Calculated properties

crystal, symmetry, case, theory, remark, result
CaGa2As2, R-3m, "Se on the As site, growth conditions most conducive to defect formation", r2SCAN with HSE06 band edges, -, formation energy E_f of the defect with charge +1 for a Fermi level at the top of the valence band 1.75 eV; formation energy E_f of the defect with charge 0 for a Fermi level at the top of the valence band 2.13 eV; formation energy E_f of the defect with charge -1 for a Fermi level at the top of the valence band 2.62 eV
ZrSnS3, Pnma, electrons, r2SCAN + spin-orbit coupling, "The undoped crystal's own electrons and holes change the coefficient by 10 μV/K or more up to 10¹⁸ per cm³ at 900 K, and the second set's often at heavier doping and lower temperature too. Those values hang on the gap, and on giving electrons and holes the same relaxation time. r2SCAN usually makes a gap too narrow. HSE06 gives these bands a gap of 1.52 eV", maximum S²σ/τ at room temperature 14 ×10¹⁰ W/(m K² s); maximum S²σ/τ at 600 K 27 ×10¹⁰ W/(m K² s); maximum S²σ/τ at 900 K 40 ×10¹⁰ W/(m K² s)
LaCuAl3, I4mm, -, "r2SCAN, harmonic", -, "lowest Γ-point optical phonon frequency (r2SCAN, negative if imaginary) 111 cm⁻¹; highest zone-centre mode frequency from r²SCAN, neglecting LO–TO splitting 327 cm⁻¹; lowest r2SCAN vibrational frequency among modes that double the unit cell (negative for an imaginary mode) 91 cm⁻¹; phonon ω_min (r2SCAN, negative if imaginary, else 0) 0 cm⁻¹; highest lattice vibrational frequency from the r2SCAN meta-GGA 335 cm⁻¹; mode-averaged phonon frequency ω_avg from the r2SCAN meta-GGA 202 cm⁻¹"
MgGa2SiAs4, I-42m, -, r2SCAN+rVV10, -, formation enthalpy -0.41 eV/atom
V3Se4S2, P-6m2, -, r2SCAN+rVV10, -, partial DOS of V 3d states at E_F per eV and V atom 0.16; partial DOS of Se 4p states at E_F per eV and Se atom 0.019; partial DOS of S 3p states at E_F per eV and S atom 0.033
WMoSSe3, -, "neutral Se vacancy (site 1 of 3) in a sheet, 36-atom cell", HISS, -, calculated largest energy gap near the Fermi level 1.704 eV; calculated HOMO-LUMO energy gap ΔE_HL 1.704 eV
Re3B4, P63/mmc, -, DFT (r2SCAN), -, crystal density 14.46 g/cc; energy above the lowest-energy combination of other phases 0 meV atom⁻¹; cohesive energy of the solid 7.18 eV/atom; density of states at the Fermi level 0.26 per eV per atom
PtSCl2, P-1, under biaxial strain of +1.2% in the (100) plane, rev-vdW-DF2, -, average volume per atom 22.7 Å^3/atom
MgNi11, C2/m, -, DFT (r2SCAN), -, C44 84.3 GPa; C55 82.5 GPa; C66 109 GPa; C15 37.8 GPa; C25 -36.5 GPa; C35 -1.9 GPa
ordered AgGaTe1.5S0.5, C2, -, DFT (PBEsol), -, bulk modulus K 52 GPa
LiFeSe2, I-42d, -, MACE-MPA-0 (machine-learned potential), not the ground state, softest optical mode frequency at q = 0 (negative if unstable) 45.67 cm⁻¹
chalcopyrite-type ZnSnSb2, -, (110) facet, RPBE, -, adsorption energy of atomic hydrogen at the GGA-RPBE level 0.15 eV; ΔE_CH3* (RPBE) 0.71 eV; ΔE_H* − ΔE_CH3* from RPBE -0.56 eV